Computed values

Q: What does r²SCAN give for Co3Zn4 (R-3m) (remark: the magnetic order is undecided)?
A: The total spin moment is 5.21 μB per formula unit.